Q: What does r2SCAN+SOC give for HfTaGe$_4$ (space group C2/m)?
A: The conventional cell volume is 203.9 Å³ and the number of atoms in the cell is 12.

Task: estimate the r²SCAN result for Ca$_4$RhAu$_3$ (space group R$\bar{3}$m).
Answer: conventional cell volume (hexagonal axes) 539.5 Å³, number of atoms in the cell 24 and volume per atom 22.48 Å³

Task: estimate the r²SCAN result for HfZrO (space group P2$_1$/c).
Answer: conventional cell volume (12 atoms) 186.2 Å³

Task: estimate the GGA-PBE result for NiSi (space group Pmmn).
Answer: conventional cell volume (4 atoms) 46.83 Å³

Task: estimate the r2SCAN+D3(BJ) result for Li$_6$Cl$_4$IBr (space group Cmmm).
Answer: conventional cell volume (Z = 2) 453.9 Å³ and volume per atom 18.91 Å³

Task: estimate the r²SCAN result for VIrCoGa (space group F$\bar{4}$3m).
Answer: conventional cell volume 209.1 Å³ and number of atoms in the cell 16

Q: What does r²SCAN give for CsNbN$_2$ (space group I$\bar{4}$2d)?
A: The conventional cell volume is 339.5 Å³ and the number of atoms in the cell is 16.

Task: estimate the r²SCAN result for Tl$_2$U$_3$HfO$_{12}$ (space group R$\bar{3}$m).
Answer: conventional cell volume (hexagonal axes) 1016 Å³ and number of atoms in the cell 54

Q: What does r²SCAN give for Ti$_4$W (space group P2$_1$/m)?
A: The conventional cell volume (Z = 2) is 168.2 Å³.

Task: estimate the r2SCANh result for Be$_{15}$InSi$_{16}$As$_{32}$ (space group I$\bar{4}$).
Answer: conventional cell volume 2445 Å³, number of formula units Z 2 and volume per atom 19.10 Å³

Q: What does SOGGA give for KLuS$_2$ (space group R$\bar{3}$m)?
A: The conventional cell volume (hexagonal axes) is 285.5 Å³ and the number of atoms in the cell is 12.

Task: estimate the AM05 result for GaAlO$_3$ (space group Cm).
Answer: conventional cell volume (20 atoms) 200.5 Å³

Task: estimate the r2SCAN+rVV10 result for In$_2$GeI$_4$ (space group Pbam).
Answer: conventional cell volume (14 atoms) 540.4 Å³ and volume per atom 38.60 Å³

Task: estimate the PET-MAD-S 1.6 (machine-learned potential) result for SrMg$_2$Bi$_2$ (space group P$\bar{3}$m1).
Answer: conventional cell volume (Z = 1) 162.1 Å³

Task: estimate the r²SCAN result for Co$_3$WN$_5$ (space group P3m1).
Answer: conventional cell volume 87.84 Å³, number of formula units Z 1 and volume per atom 9.760 Å³

Q: What does EAM (force field) give for Zr$_3$Fe$_2$Cu (space group P4/mmm)?
A: The conventional cell volume is 94.95 Å³ and the number of atoms in the cell is 6.

Task: estimate the WC result for VWO$_5$ (space group I4mm).
Answer: conventional cell volume (Z = 2) 229.5 Å³

Task: estimate the SG4 result for GaAlP2 (space group C2/m).
Answer: conventional cell volume (16 atoms) 325.9 Å³

Q: What does r²SCAN give for Sc$_4$Pd$_2$AgIn (space group R$\bar{3}$m)?
A: The conventional cell volume (hexagonal axes) is 467.2 Å³, the number of atoms in the cell is 24 and the volume per atom is 19.47 Å³.

Task: estimate the r2SCAN+D3 result for YRh2 (space group Fd-3m).
Answer: conventional cell volume 415.7 Å³ and number of atoms in the cell 24

Task: estimate the MS2 result for NbSe$_3$ (space group P2$_1$/m).
Answer: conventional cell volume 534.5 Å³ and number of formula units Z 6

Q: What does r²SCAN give for VW$_3$Ge$_2$Si$_6$ (space group C2/m)?
A: The conventional cell volume is 327.4 Å³ and the number of formula units Z is 2.

Q: What does r²SCAN give for IrCuS$_4$ (space group P2/m)?
A: The conventional cell volume (6 atoms) is 106.7 Å³.

Task: estimate the PBE+U result for RbFeSi$_3$O$_8$ (space group C2).
Answer: conventional cell volume (52 atoms) 822.1 Å³

Q: What does r²SCAN give for Zr$_4$SiC$_2$P (space group P$\bar{6}$m2)?
A: The conventional cell volume (8 atoms) is 128.4 Å³.

Task: estimate the r²SCAN result for Y$_6$Rh$_2$C (space group P2$_1$/c).
Answer: conventional cell volume (Z = 2) 437.6 Å³

Q: What does MACE-MPA-0 (machine-learned potential) give for NaLiTa$_2$O$_6$ (space group R3)?
A: The conventional cell volume (hexagonal axes) is 351.5 Å³ and the number of formula units Z is 3.

Q: What does HSE06 give for Ga$_4$AlAs$_2$P$_3$ (space group Imm2)?
A: The conventional cell volume is 427.7 Å³, the number of formula units Z is 2 and the volume per atom is 21.39 Å³.

Task: estimate the GGA-PBEsol result for Ti$_6$Mo$_7$ (space group R$\bar{3}$m).
Answer: conventional cell volume (hexagonal axes, Z = 3) 638.2 Å³

Q: What does GGA-PBEsol give for MgZr$_2$C (space group P6$_3$/mmc)?
A: The conventional cell volume is 148.8 Å³, the number of formula units Z is 2 and the volume per atom is 18.60 Å³.

Task: estimate the EAM (force field) result for CoPd$_3$ (space group Cmmm).
Answer: conventional cell volume (Z = 2) 111.8 Å³

Task: estimate the r²SCAN result for ZrGe$_2$Si (space group Cmcm).
Answer: conventional cell volume (Z = 4) 284.0 Å³